Simulation summary

[GGA-PBEsol] Li2Ta2SeO3 in P3m1: calculated band gap E_g = 1.1 eV
[r²SCAN shifted to the HSE06 gap] Ca2SiS4 in P21: refractive index along the b axis at 589 nm = 2.23, n (E ∥ c, λ = 589 nm) = 2.26, refractive index n at 589 nm for polarisation normal to (100) = 2.27
[r²SCAN] LiTaO₂ in P6₃/mmc: highest LO frequency of the IR-active modes = 720 1/cm
[r²SCAN] Na₂PuTiSe₄ in P2/m: density of states at the Fermi level = 0.19 per eV per atom